Calculated properties

CSiGe₂ (space group Pmn2₁, orthorhombic); MACE-MPA-0 (machine-learned potential) (remark: doubtful: it relaxed to a cell whose proportions differ from the given one's by over 8%); volume of the conventional unit cell 128.8 Å³; number of atoms in the cell 8
BaGeO₂(OH)₂ (space group Cc, monoclinic); r²SCAN; volume of the conventional unit cell 417.6 Å³; number of atoms in the cell 32